GGA-PBE gives ZrNi4P2 (P42/mnm) a mean atomic volume of 12.3 Å3/atom.
rev-vdW-DF2 predicts that PdSeS (P2_1/c) has a mean atomic volume of 20.7 Å3/atom.